First-principles data

With PET-OMat-S (machine-learned potential), we obtain for NbMoF6 (P4/mmm, #123) a volume of the unit cell of 146.8 Å³, a number of atoms in the cell of 8 and a volume per atom of 18.35 Å³.
With CHGNet 0.3.0 (machine-learned potential), we obtain for Co2Pt2Ni (Imm2) a volume of the unit cell (Z = 2) of 129.2 Å³.
With WC, we obtain for HfNb2N3 (P2/m) a volume of the unit cell (12 atoms) of 131.1 Å³.
Calculations on Dy2PdGeO6 (C2/c, #15) with r2SCAN yield a volume of the unit cell (40 atoms) of 530.8 Å³ and a volume per atom of 13.27 Å³.
With HSE06, we obtain for germanium diselenide (I-42d, #122) a volume of the unit cell of 344.0 Å³ and a number of atoms in the cell of 12.
Calculations on Sr2Zn4GaSi3 (P-4m2, #115) with r2SCAN yield a volume of the unit cell of 192.2 Å³ and a number of formula units Z of 1.
Calculations on In3AsSb2 (Imm2, #44) with PBE yield a volume of the unit cell of 413.1 Å³ and a number of formula units Z of 2.
With r2SCAN, we obtain for MgVCrCuZnSn (C2/m, #12) a volume of the unit cell (144 atoms) of 2316 Å³ and a volume per atom of 16.08 Å³.